Calculated properties

When Sn₄AsSeS₂ (P2/m) is calculated with r2SCAN+rVV10, the Sn–S nearest-neighbor distance is 2.86 angstrom, the Sn–As nearest-neighbor distance is 2.88 angstrom and the Sn–Se nearest-neighbor distance is 2.94 angstrom. We ran r2SCAN+rVV10 on Cr₂PaSe₆ (C2/m) and found that its EFG tensor eigenvalue Vzz for Cr is 1.70 ×10²¹ V/m², its asymmetry parameter of the electric field gradient at Cr is 0.11, its absolute value of the nuclear quadrupole coupling constant of chromium is 6.16 MHz and its Cr NQR frequency ν_NQR (highest line) is 3.09 MHz. We ran DFT-r2SCAN on Ti4NbN5 (C2/m) and found that its N(EF) is 0.41 per eV per atom. When Th on the K site in K₂ThSeS₂ (C2/m) (Wyckoff position 2d (0, 0.5, 0.5), growth conditions most favorable for the defect) is calculated with r2SCAN+rVV10 with HSE06 band edges, the defect formation enthalpy with the Fermi energy at midgap is -1.27 eV. When the Ba₂Nb₁₅O₃₂(011̄8) surface (R3̄) is calculated with DFT-r2SCAN (remark: perhaps lowered by a distortion), the surface formation energy is 1.22 J m⁻². When Pd₅HgAs (P4/mmm) is calculated with PBEsol+SOC, the Tc assuming an effective Coulomb repulsion μ* of 0.10 is 0.00 K and the Tc assuming an effective Coulomb repulsion μ* of 0.16 is 0.00 K. When CoFeBr₆ (C2/m) is calculated with r2SCAN+U+rVV10, the net spin moment is 0.00 μB/atom. When CaYGa2 (P4/mmm) is calculated with DFT-r2SCAN, the optical reflectivity R at 450 nm is 66 %, the optical reflectivity R at 550 nm is 62 %, the optical reflectivity R at 633 nm is 58 % and the optical reflectivity R at 650 nm is 57 %. We ran DFT-r2SCAN on the complex formed by a N substitutional and interstitial C in diamond cubic Si and found that its (+1/0) level relative to the valence band maximum is 0.16 eV and its (0/−1) level relative to the valence band maximum is 0.71 eV. When Cs2Rb3AgCl6 (C2/m) is calculated with r2SCAN+rVV10, the theoretical electronic band gap is 3.66 eV. When Tl₃Ba₂US₆ (C2/m) is calculated with r2SCAN+rVV10, the G is 17.0 GPa, the E is 43.9 GPa, the Poisson ratio (ν) is 0.29, the crystallographic density Dx is 6.13 g/cc, the bulk modulus under hydrostatic loading is 34.3 GPa and the universal anisotropic index is 1.2. We ran r2SCAN+rVV10 on ZnAlAsSe (R3m) and found that its κL along a at 300 K (BTE, r2SCAN) is 20.52 W/m·K, its b-axis κl at T = 300 K obtained by solving the BTE with the r²SCAN functional is 20.52 W/m·K, its lattice thermal conductivity along the c axis at 300 K (BTE, r2SCAN) is 16.62 W/m·K, its phonon MFP at 50% of cumulative κL at 300 K from the Boltzmann transport equation with r2SCAN is 91.2 nm, its directionally averaged lattice thermal conductivity κl at 300 K for a monoisotopic composition (Peierls–Boltzmann equation, r2SCAN) is 20.15 W/m·K and its 4-phonon to total scattering rate ratio for heat-carrying modes (phonon BTE, r2SCAN, 300 K) is 12.4 %. When Zr₂LiAu (P4/mmm) is calculated with PET-MAD-S 1.6 (machine-learned potential) (remark: doubtful: it relaxed to a cell whose proportions differ from the given one's by over 8%; without LO-TO splitting), the maximum zone-center phonon frequency (no LO-TO splitting) is 418 cm^-1. We ran r2SCAN+rVV10 shifted to the HSE06 gap on La₂GeBr₂ (R3̄m) and found that its theoretical absorption onset energy minus bandgap is 0.13 eV, its lowest photon energy with direct absorption coefficient α_dir ≥ 10 μm⁻¹ is 0.89 eV, its coefficient of direct absorption for 589 nm light is 22 per μm and its limiting efficiency of a 0.5-micrometre-thick solar cell based on the direct absorption spectrum is 21.5 %. When Nd₂Mo₂O₇ (I4₁/a) is calculated with r2SCAN+U shifted to the HSE06 gap (remark: 4f levels left out), the theoretical absorption onset energy minus bandgap is 0.50 eV, the lowest photon energy with direct absorption coefficient α_dir ≥ 10 μm⁻¹ is 1.98 eV, the coefficient of direct absorption for 589 nm light is 12 per μm and the limiting efficiency of a 0.5-micrometre-thick solar cell based on the direct absorption spectrum is 17.7 %. When FeMo₂O₈(O₂) (P1̄) is calculated with r2SCAN+rVV10, the C44 is 33.2 GPa, the C55 is 23.9 GPa, the C66 is 11.3 GPa, the C14 is 0.1 GPa, the C15 is 0.5 GPa and the C16 is 4.8 GPa. We ran r2SCAN+rVV10 on Sb₂TeBr (R3̄m) and found that its crystallographic density Dx is 5.64 g/cc, its signed distance to the hull of all other phases (positive above) is 25 meV atom⁻¹ and its crystal binding energy relative to isolated atoms is 2.66 eV per atom. We ran DFT-r2SCAN on LaIrSn₂ (Immm) and found that its C11 is 162 GPa, its C12 is 51.7 GPa, its C13 is 75.2 GPa, its C22 is 208 GPa, its C23 is 62.4 GPa and its C33 is 157 GPa. When Rb₂KNp₂O₇ (P1̄) is calculated with r2SCAN+U, the Np 5f electron count per atom (filled states) is 3.6, the centroid of the occupied Np 5f PDOS (E_VBM = 0) is -1.97 eV, the O 2p electron count per atom (filled states) is 4.7 and the centroid of the occupied O 2p PDOS (E_VBM = 0) is -2.83 eV. When Mg₂Mn₃CrS₈ (C2/m) is calculated with DFT-r2SCAN, the Mn 3d electron count per atom (filled states) is 5.2, the Mn 3d-band center vs. EF (occupied states) is -3.50 eV, the Cr 3d electron count per atom (filled states) is 4.7, the Cr 3d-band center vs. EF (occupied states) is -2.66 eV, the S 3p electron count per atom (filled states) is 5.0 and the S 3p-band center vs. EF (occupied states) is -3.37 eV. When Mg₅Ag₄Sn (P4/mmm) is calculated with DFT-r2SCAN, the EFG tensor eigenvalue Vzz for Sn is -5.53 ×10²¹ V/m² and the asymmetry parameter of the electric field gradient at Sn is 0.00. When CaMgPH (R3̄m) (under biaxial strain of +1% in the (112̄0) plane) is calculated with HSE03, the theoretical electronic band gap is 1.89 eV. When Mg2CuInS4 (I-42m) is calculated with MACE-MPA-0 (machine-learned potential) (remark: without LO-TO splitting), the maximum zone-center phonon frequency (no LO-TO splitting) is 331 cm^-1. We ran DFT-r2SCAN on ordered TiGa₁.₅Al₁.₅ (Pmmm) and found that its mean Ti Bader volume is 11.6 Å^3, its mean Ga Bader volume is 19.3 Å^3 and its mean Al Bader volume is 13.7 Å^3. When the Ba₅Sr₄In₄(110) surface (I4/m) (In termination above Sr and, on the other side, Ba termination above Ba) is calculated with DFT-r2SCAN, the averaged surface energy E_surf is 0.46 J m⁻² and the tensile surface stress averaged over both faces and all in-plane directions is 0.6 N/m. We ran DFT-r2SCAN on Ca2HfNbAs4 (P2/m) and found that its bare plasma frequency ωpl is 3.26 eV, its √⟨v_F²⟩ is 4.90 ×10⁵ m/s, its λ × ρ0 is 23.6 ×10⁻¹⁶ Ω m², its smallest intraband plasma frequency is 2.11 eV, its largest intraband plasma frequency is 3.89 eV and its best-axis ρλ is 17.3 ×10⁻¹⁶ Ω m². When MnAl₂Si (P2₁/c) is calculated with DFT-r2SCAN, the G is 85 GPa and the E is 209 GPa. When electrons in SnO (Pbcm) is calculated with HSE06+SOC, the (S²σ/τ)_max at T = 300 K subject to abs(S) ≥ 100 μV/K is 14 ×10¹⁰ W/(m K² s). We ran DFT-r2SCAN on the α-WB(001) surface (I4₁/amd) (B termination above W) and found that its surface formation energy is 2.72 J m⁻². When NdPd₂Si (Pnma) is calculated with DFT-r2SCAN, the ħω_p,a is 2.6 eV, the b-axis plasma energy is 2.6 eV and the ħω_p,c is 1.7 eV. We ran r2SCAN+rVV10 on C₂H₆BaN₄O₅ (P2₁/c) and found that its theoretical electronic band gap is 4.79 eV. When ordered V₃Ga₀.₅Al₀.₅ (Pm3̄) is calculated with DFT-r2SCAN, the Fermi-level DOS projected onto V 3d orbitals (per eV per V atom) is 1.03, the Fermi-level DOS projected onto Ga 4s orbitals (per eV per Ga atom) is 0.021, the Fermi-level DOS projected onto Ga 4p orbitals (per eV per Ga atom) is 0.27 and the Fermi-level DOS projected onto Al 3p orbitals (per eV per Al atom) is 0.26.